Calculated properties

compound & symmetry & functional & result \\
\hline
BiAuP2S6 & R3, rhombohedral & r²SCAN & unit cell volume (hexagonal axes, 30 atoms) 724.2 Å³ \\
AuMo6Se8 & R-3, rhombohedral & r²SCAN & unit cell volume (hexagonal axes) 949.5 Å³; number of formula units Z 3 \\
RbNaPtP2 & Cmcm, orthorhombic & r²SCAN & unit cell volume 481.0 Å³; number of atoms in the cell 20 \\
TaVSi & P3m1, trigonal & r²SCAN & unit cell volume 47.50 Å³; number of atoms in the cell 3; volume per atom 15.83 Å³ \\
SrI2 & R-3m, rhombohedral & r²SCAN+D3(BJ) & unit cell volume (hexagonal axes) 825.2 Å³; number of formula units Z 6 \\
Na3CuO2 & Ibam, orthorhombic & r²SCAN & unit cell volume 322.6 Å³; number of atoms in the cell 24; volume per atom 13.44 Å³ \\
Au4NiIn2Sn & Pmm2, orthorhombic & PBE & unit cell volume (8 atoms) 161.6 Å³; volume per atom 20.21 Å³ \\
InAl3Sb2P2 & P3m1, trigonal & HSE06 & unit cell volume 208.1 Å³; number of formula units Z 1 \\
Al2SnO5 & Cmcm & PBEsol & unit cell volume (Z = 4) 352.8 Å³; volume per atom 11.02 Å³ \\
NaLi5MgTe4 & Pmmn, orthorhombic & optB86b-vdW & unit cell volume 585.2 Å³; number of atoms in the cell 22 \\
Pb3STe2 & I4/mmm & AM05 & unit cell volume 374.5 Å³; number of formula units Z 2; volume per atom 31.21 Å³ \\
Heusler Rh2MnSn & - & SCAN & unit cell volume (16 atoms) 242.4 Å³; volume per atom 15.15 Å³ \\